Compound, Symmetry, Method, Total magnetic moment [μB per formula unit]
spinel magnesium gallium oxide, Fd-3m, hybrid DFT (HSE06), 0.00